Computed values

Calculations on CoPt₇ (I4/mmm) with PBEsol (remark: not the ground state) yield a unit cell volume of 233.4 Å³ and a number of atoms in the cell of 16.
Calculations on ordered Ga₀.₅Al₁.₅O₃ (R3) with MACE-MPA-0 (machine-learned potential) yield a unit-cell volume (hexagonal axes, 30 atoms) of 270.9 Å³ and a volume per atom of 9.031 Å³.
Calculations on AuAgCs₂S₂ (P6̄m2) with r2SCAN yield a unit cell volume of 176.3 Å³ and a number of formula units Z of 1.
Calculations on ZrYSb (I4/mmm) with r²SCAN+rVV10 yield a unit cell volume of 301.7 Å³ and a number of formula units Z of 4.
With r²SCAN+rVV10, we obtain for AlMg₃B₈ (P6/mmm) a conventional cell volume of 110.0 Å³ and a number of atoms in the cell of 12.
With PBE, we obtain for AgKF₄ (P4/mmm) a unit-cell volume (6 atoms) of 121.6 Å³.
With HSE06, we obtain for Cu2HgSiTe3S (Cm) a unit cell volume (16 atoms) of 414.1 Å³.
Calculations on Cu₂H (P3̄m1) with vdW-DF3-opt2 yield a unit cell volume of 26.01 Å³ and a number of formula units Z of 1.
With r²SCAN+rVV10, we obtain for SnSr₃Se₄ (I4₁32) a unit-cell volume (64 atoms) of 1903 Å³.
With PBEsol, we obtain for NaSr₂S₂O₉H (P3₁) a unit cell volume (45 atoms) of 592.6 Å³ and a volume per atom of 13.17 Å³.
With HSE06, we obtain for AgCaAs (F4̄3m) a unit cell volume (12 atoms) of 280.2 Å³.
Calculations on GaYLaSi (F4̄3m) with PBEsol+SOC yield a volume of the unit cell (16 atoms) of 370.6 Å³.
With r2SCAN, we obtain for BiNbO4 (P-1) a unit cell volume of 330.0 Å³ and a number of formula units Z of 4.
With r²SCAN+rVV10, we obtain for NiCa (R3̄m) a unit cell volume (hexagonal axes) of 292.0 Å³, a number of atoms in the cell of 12 and a volume per atom of 24.33 Å³.
Calculations on Ag₂Mn (C2/m) with SevenNet-0 (machine-learned potential) yield a cell volume (12 atoms) of 203.8 Å³.
Calculations on GaPSe₄ (P4̄2c) with optB86b-vdW yield a volume of the conventional unit cell of 330.1 Å³ and a number of atoms in the cell of 12.
With PBEsol, we obtain for CaF2-type CoSi₂ a conventional cell volume of 149.9 Å³, a number of formula units Z of 4 and a volume per atom of 12.49 Å³.
Calculations on NaCl-type SnSb with r2SCAN yield a unit cell volume (8 atoms) of 230.7 Å³.
Calculations on ZnNiRuZr (Pmmm) with PET-OMat-S (machine-learned potential) yield a unit cell volume (4 atoms) of 59.29 Å³ and a volume per atom of 14.82 Å³.
With r2SCAN, we obtain for AlV₂ (Fmmm) a unit cell volume of 165.8 Å³ and a number of formula units Z of 4.
Calculations on AuPdZr₄ (P4/mmm) with r²SCAN+D3(BJ) yield a unit-cell volume of 121.4 Å³ and a number of formula units Z of 1.
Calculations on NaZnSn2 (C2221) with r2SCAN yield a volume of the unit cell of 418.1 Å³, a number of formula units Z of 4 and a volume per atom of 26.13 Å³.
Calculations on HfCaSb₂ (Cm) with r2SCAN yield a unit-cell volume of 227.3 Å³ and a number of formula units Z of 2.
Calculations on HfWCTi (R3m) with PBEsol yield a unit-cell volume (hexagonal axes) of 177.6 Å³, a number of atoms in the cell of 12 and a volume per atom of 14.80 Å³.
With r2SCAN, we obtain for Mo2NiPd11Zn2 (I4/mmm) a cell volume V of 463.5 Å³ and a number of formula units Z of 2.
With r²SCAN+rVV10, we obtain for Cs3PdBr5 (P4/mbm) a cell volume V of 693.5 Å³ and a number of formula units Z of 2.
Calculations on VRb₂FrTe₄ (I4̄2m) with HSE06 yield a cell volume (Z = 2) of 730.0 Å³.
With r²SCANh, we obtain for Sn₈PdZn₁₅O₃₂ (C2/m) a unit cell volume (112 atoms) of 1297 Å³.
Calculations on WTiAg₂O₆ (R3) with PBE yield a volume of the conventional unit cell (hexagonal axes, Z = 3) of 360.9 Å³.
Calculations on Cs2TaBr3ClI2 (Fmm2) with r2SCAN yield a cell volume of 1375 Å³ and a number of atoms in the cell of 36.
Calculations on Cu₅LiCs₂Se₆ (P4̄m2) with r2SCAN yield a unit cell volume of 322.7 Å³, a number of formula units Z of 1 and a volume per atom of 23.05 Å³.
Calculations on SnPdMg (F4̄3m) with r2SCAN yield a conventional cell volume of 250.1 Å³ and a number of atoms in the cell of 12.